Calculated properties

W4BeB4 in Amm2, H interstitial (H_i); DFT (r2SCAN); interstitial hydrogen binding energy -1.71 eV; volume occupied by a single inserted H atom 2.5 Å^3; change in total cell magnetisation on addition of one hydrogen atom 0.00 μ_B